Computed values

At the PBEsol level, Ba4Ge3O10 (I4/mmm) (remark: without LO-TO splitting) shows a highest-frequency Γ mode without LO–TO splitting of 592 cm^-1. According to r2SCAN+rVV10, cubic VN(100)/cubic CdSe(100) (remark: this method failed a lab check: work of separation) has an interfacial work of separation of 0.53 J m⁻². According to r2SCAN, moissanite-6H (SiC) (remark: signs depend on the cell's orientation) has a Pockels tensor component r13 (electronic part) of -0.54 pm/V and a Pockels tensor component r51 (electronic part) of -0.52 pm/V. At the r2SCAN+U level, VZnO₃ (Cmcm, orthorhombic) (temperature: 300 K) shows a lattice thermal conductivity (k_L) of 6.6 W/(m K), a monoisotopic lattice thermal conductivity of 6.7 W/(m K), a lattice thermal conductivity of a polycrystal with 100 nm grains of 4.5 W/(m K), a lattice contribution to the thermal diffusivity of 3.0 mm²/s, a constant-volume heat capacity of 2.24 MJ/(m³ K) and a heat-capacity-weighted mean anharmonic linewidth relative to frequency (%) of 3.9. At the r2SCAN+U level, MgNiSnO4 (Imma) shows an electric field gradient V_zz at Mg of -0.34 ×10²¹ V/m², an EFG asymmetry parameter η at the Mg site of 0.49, a magnitude of C_Q(Mg) of 1.64 MHz, a highest nuclear quadrupole resonance frequency of magnesium of 0.472 MHz, an electric field gradient V_zz at Ni of 2.61 ×10²¹ V/m² and an EFG asymmetry parameter η at the Ni site of 0.15. At the PBEsol level, FeLaMg₂Ba (P4/mmm, tetragonal) (Pmmm ordering) shows an average volume per atom of 27 Å³/atom. At the r2SCAN level, BaPtGeO6 (P312) (at 300 K) shows a phonon frequency below which 50% of the heat is carried for a grain size of 100 nm of 62 cm^-1 and a phonon frequency below which 90% of the heat is carried for a grain size of 100 nm of 162 cm^-1. At the HSE06 + spin-orbit coupling level, the interface of ZnCdS (37.5% Zn) with Ge on a (110) Ge substrate shows an E_v(Zn₀.₃₇₅Cd₀.₆₂₅S) - E_v(Ge) of -2.01 eV, a theoretical band gap of Zn₀.₃₇₅Cd₀.₆₂₅S of 2.44 eV and a theoretical band gap of Ge of 0.716 eV.